DFT results

* HfAu (space group P4/nmm): MS-B86bl cell volume (Z = 2) 75.87 Å³
* AlNb (space group P4/mmm): PBE cell volume (2 atoms) 33.70 Å³
* AuTiZr (space group I4mm): r2SCAN cell volume (6 atoms) 114.1 Å³, volume per atom 19.02 Å³
* AlNi2Mg2 (space group Immm): BEEF-vdW cell volume (Z = 2) 156.7 Å³, volume per atom 15.67 Å³
* NaNH2 (space group C2/c): r2SCAN cell volume (Z = 4) 146.6 Å³
* AlInCu2O4 (space group C2/m): SevenNet-l3i5 (machine-learned potential) cell volume 194.9 Å³, number of formula units Z 2
* Er4Sb3Se (space group I4/mmm): r2SCAN+rVV10 cell volume 433.0 Å³, number of formula units Z 2
* Pb4CdTe3Se2 (space group C2/m): GFN1-xTB (tight binding) cell volume 566.9 Å³, number of formula units Z 2
* NpRb2Cl6 (space group Fm-3m): r2SCAN+U cell volume 1143 Å³, number of formula units Z 4
* Ir2WMoZr2Hf2 (space group P-4m2): PBEsol cell volume (8 atoms) 138.3 Å³
* Ni5Co (space group P4/mmm): MACE-MPA-0 (machine-learned potential) cell volume (Z = 1) 65.63 Å³, volume per atom 10.94 Å³
* Fe3MoB4 (space group Pm): PBEsol cell volume 67.96 Å³, number of formula units Z 1
* Sn2Ge3Pb3 (space group P3m1): MACE-MPA-0 (machine-learned potential) cell volume (Z = 1) 265.9 Å³, volume per atom 33.24 Å³
* YS2VO8 (space group Aem2): PBE+U cell volume (48 atoms) 630.2 Å³
* MgZn3S4 (space group Cm): MACE-MPA-0 (machine-learned potential) cell volume (16 atoms) 335.5 Å³
* Cs17Pr18AuS36 (space group Amm2): HSEsol cell volume 4441 Å³, number of formula units Z 2